{"compound": "Pt2ZrHfLa2", "space_group": "Ibam", "system": "(001) face, thickness t = 4.7 Å", "method": "optB88-vdW", "work function [eV]": 2.9}
{"compound": "interface between Ni (001) and CaF2 (111)", "method": "r2SCAN+rVV10 with HSE06 band edges", "electron barrier [eV]": 3.69}
{"compound": "Cr2Mg2O7", "space_group": "C2/m", "method": "r2SCAN+U", "net magnetic moment [μB/atom]": 0.2}
{"compound": "Ti6Al2C", "space_group": "Fm-3m", "method": "r²SCAN", "states at the Fermi level per eV per atom of its element (Ti 3d)": 1.47, "states at the Fermi level per eV per atom of its element (Al 3p)": 0.30, "states at the Fermi level per eV per atom of its element (C 2p)": 0.26}
{"compound": "ZnBeGe2N4", "space_group": "I-4", "method": "PET-OMat-S (machine-learned potential)", "bulk modulus [GPa]": 173}
{"compound": "Zn3HgMgTe5", "space_group": "R3m", "method": "r2SCAN+D3(BJ)", "hole mass (harmonic mean over directions) [m_e]": 0.252}
{"compound": "W2Ba3O9", "space_group": "R-3c", "system": "tantalum dopant on a tungsten site", "method": "HSE", "remark": "further charges may be stable", "transition level above valence band (+1/0) [eV]": 0.56, "transition level below conduction band (+1/0) [eV]": 4.45, "transition level above valence band (0/-1) [eV]": 0.95, "transition level below conduction band (0/-1) [eV]": 4.06}
{"compound": "VBaS3", "space_group": "Cc", "method": "r²SCAN", "field gradient Vzz (Ba) [×10²¹ V/m²]": -3.27, "field gradient's asymmetry (Ba)": 0.66, "quadrupole coupling size (Ba) [MHz]": 18.6, "highest NQR line (Ba) [MHz]": 9.98, "field gradient Vzz (V) [×10²¹ V/m²]": 8.91, "field gradient's asymmetry (V)": 0.16}
{"compound": "PbCl2", "space_group": "P2_1/m", "system": "+1.5% equibiaxial strain in (100)", "method": "HSE", "lowest optical phonon at the zone centre (negative if imaginary) [cm⁻¹]": 31.86}
{"compound": "Sc6MgSn", "space_group": "P4/mmm", "method": "r²SCAN", "site moments (Sn) [μB]": -0.08}
{"compound": "AuPt3Sr2Sb4", "space_group": "P-4m2", "method": "r²SCAN", "states at the Fermi level [per eV per atom]": 0.35}
{"compound": "ZrHf3O8", "space_group": "P1", "system": "fluorine dopant on an oxygen site, under growth conditions most conducive to the defect, on the 1a site at (0.34, 0.64, 0.6)", "method": "r2SCAN with HSE06 band edges", "formation energy with Fermi level at valence band top (charge +1) [eV]": -4.28, "formation energy with Fermi level at valence band top (charge 0) [eV]": 0.79, "formation energy with Fermi level at valence band top (charge -1) [eV]": 6.30}